First-principles data

Hg1 Pd4 Pm1 (space group F4̄3m, No. 216) | first-order quasi-harmonic phonons in HSE06 (with r2SCAN's k-mesh correction) | volume at 300 K with vibrations by HSE06: 18.54 Å³ per atom | share of the positive part of the expansion at 300 K that modes with a negative Grüneisen parameter cancel, by HSE06: 0.00 %
MgHf3N4 (space group R-3m) | first-order quasi-harmonic phonons in HSE06 (with r2SCAN's k-mesh correction) | volume at 300 K with vibrations by HSE06: 11.49 Å³ per atom | share of the positive part of the expansion at 300 K that modes with a negative Grüneisen parameter cancel, by HSE06: 0.00 %
Be2 Ga1 Li1 Se4 (space group I4̄, No. 82) | first-order quasi-harmonic phonons in HSE06 (with r2SCAN's k-mesh correction) | volume at 300 K with vibrations by HSE06: 19.92 Å³ per atom | share of the positive part of the expansion at 300 K that modes with a negative Grüneisen parameter cancel, by HSE06: 3 %